First-principles data

## B₆Ge (space group R3̄m)
DFT (r2SCAN) results
conventional cell volume (hexagonal axes): 399.9 Å³
number of atoms in the cell: 42

## scandium selenide Sc₅Se₄ (space group I4/m)
DFT (r2SCAN) results
conventional cell volume: 418.1 Å³
number of formula units Z: 2

## intermetallic Ba₃Pd₂ (space group P6₃/mmc)
DFT (r2SCAN) results
conventional cell volume (Z = 2): 359.5 Å³
volume per atom: 35.95 Å³

## lanthanum rhodium antimonide La₃Rh₆Sb₅ (space group Pmmn)
DFT (r2SCAN) results
conventional cell volume (Z = 2): 611.2 Å³

## zirconium nickel silicide ZrNi₆Si₄ (space group P6̄m2)
DFT (r2SCAN) results
conventional cell volume (Z = 1): 132.3 Å³

## iron rhodium germanide Fe₅Rh₄Ge (space group C2/m)
DFT (r2SCAN) results
conventional cell volume: 262.8 Å³
number of formula units Z: 2

## Sr2NbMoO6 (space group Fm-3m)
DFT (r2SCAN) results
conventional cell volume (Z = 4): 522.0 Å³

## FeNbTe2Se2 (space group P-6m2)
optB86b-vdW results
conventional cell volume (6 atoms): 135.8 Å³
volume per atom: 22.63 Å³

## sodium nickel palladium selenide Na₂Ni₂PdSe₄ (space group C2/m)
DFT (r2SCAN) results
conventional cell volume (Z = 2): 384.8 Å³
volume per atom: 21.38 Å³

## intermetallic Hf₅IrZn₄ (space group P4/mmm)
DFT (r2SCAN) results
conventional cell volume (10 atoms): 176.0 Å³

## magnesium titanium chloride MgTiCl₃ (space group Cmcm)
DFT (PBEsol) results
remark: doubtful: it relaxed to a cell whose proportions differ from the given one's by over 8%
conventional cell volume (Z = 4): 399.9 Å³

## Ca₄S₃Se (space group P4/mmm)
DFT (r2SCAN) results
conventional cell volume: 190.9 Å³
number of formula units Z: 1

## intermetallic TaNb₅Ir₂ (space group I4/mmm)
PET-OMat-S (machine-learned potential) results
conventional cell volume: 277.7 Å³
number of formula units Z: 2

## BaLa3Mn4O12 (space group I4/mmm)
DFT (r2SCAN) results
conventional cell volume: 474.0 Å³
number of atoms in the cell: 40

## hafnium zirconium nitride HfZrN₂ (space group P4/mmm)
DFT (PBE) results
conventional cell volume: 47.67 Å³
number of formula units Z: 1

## In₂CO (space group R3̄m)
BEEF-vdW results
conventional cell volume (hexagonal axes): 371.6 Å³
number of formula units Z: 6

## scandium indium nitride Sc₃In₂N₅ (space group C2/m)
DFT (PBEsol) results
conventional cell volume: 235.1 Å³
number of formula units Z: 2

## intermetallic V₃Mo₂Rh (space group P4/mmm)
rev-vdW-DF2 results
conventional cell volume (6 atoms): 84.35 Å³

## LaCl3 (space group Fm-3m)
PBE+D3 results
conventional cell volume (Z = 4): 357.7 Å³

## Li2UO4 (space group C2/m)
DFT (r2SCAN) results
conventional cell volume: 335.2 Å³
number of formula units Z: 4

## potassium rhodium selenide KRhSe₂ (space group R3̄m)
DFT (r2SCAN) results
conventional cell volume (hexagonal axes): 274.5 Å³
number of formula units Z: 3

## 2H-SiC (space group P63mc)
PET-OMat-S (machine-learned potential) results
conventional cell volume (4 atoms): 42.01 Å³

## intermetallic MoRu₄Ni₃ (space group Pmm2)
PET-OMat-S (machine-learned potential) results
conventional cell volume (8 atoms): 103.9 Å³

## CoAg2 (space group P-3m1)
DFT (PBEsol) results
remark: not the ground state
conventional cell volume: 44.07 Å³
number of atoms in the cell: 3

## hafnium vanadium oxide HfVO₄ (space group R3̄m)
DFT (r2SCAN) results
conventional cell volume (hexagonal axes, 18 atoms): 175.0 Å³

## Na2H16SO12 (space group P-1)
r2SCAN+D3(BJ) results
remark: doubtful: the cell isn't fully relaxed
conventional cell volume (62 atoms): 517.0 Å³
volume per atom: 8.339 Å³

## KInSTe (space group Pmm2)
DFT (PBEsol) results
conventional cell volume (Z = 1): 144.2 Å³

## intermetallic RhPdGa₂ (space group P4/mmm)
DFT (r2SCAN) results
conventional cell volume: 56.20 Å³
number of formula units Z: 1

## strontium chromium technetium oxide Sr₂CrTcO₆ (space group R3̄)
r2SCAN+U results
conventional cell volume (hexagonal axes, 30 atoms): 355.5 Å³
volume per atom: 11.85 Å³

## cadmium hafnium oxide CdHfO₃ (space group R3̄)
DFT (PBEsol) results
conventional cell volume (hexagonal axes): 390.1 Å³
number of atoms in the cell: 30

## intermetallic Ir₅Ni₃ (space group I4̄m2)
DFT (PBEsol) results
conventional cell volume: 205.3 Å³
number of atoms in the cell: 16

## cesium lithium selenide CsLiSe (space group P4/nmm)
DFT (PBEsol) results
conventional cell volume (6 atoms): 168.0 Å³